La<sub>2</sub>ZrN (Immm, no. 71) by r²SCAN+rVV10 → average volume per atom 25.8 Å³/atom
TaNi<sub>5</sub> (Cmmm, no. 65) by r²SCAN+rVV10 → average volume per atom 11.4 Å³/atom
SrFeF6 (P-1) by r²SCAN+U → average volume per atom 12.6 Å³/atom
ordered Mg<sub>0.75</sub>Zn<sub>0.25</sub>O (Cmmm, no. 65), +3.6% biaxial strain parallel to (001) by rigid-ion Morse (force field) → average volume per atom 9.9 Å³/atom
BaCdPt<sub>2</sub>Al (I-4m2, no. 119) by PBEsol (remark: doubtful: it relaxed to a cell whose proportions differ from the given one's by over 8%) → average volume per atom 21.9 Å³/atom
LiSi<sub>2</sub>As<sub>3</sub> (Cc, no. 9) by r2SCAN → average volume per atom 21.4 Å³/atom
Cu<sub>5</sub>AgZnO<sub>8</sub> (Immm, no. 71) by r2SCAN → average volume per atom 12.7 Å³/atom
Sr3LaAl8Th4O24 (R32) by r²SCAN+U → average volume per atom 10.8 Å³/atom
CaLaZnCu (P3m1) by HSE06 → average volume per atom 27.1 Å³/atom
La<sub>4</sub>GeAsSe<sub>2</sub> (P2/m, no. 10) by SevenNet-0 (machine-learned potential) → average volume per atom 29.6 Å³/atom
Rb3Ag2UCl9 (C2/m, monoclinic) by r²SCAN+U → average volume per atom 30.5 Å³/atom
Ru<sub>4</sub>NiAl<sub>3</sub> (P4/mmm, no. 123) by MACE-MPA-0 (machine-learned potential) → average volume per atom 13.3 Å³/atom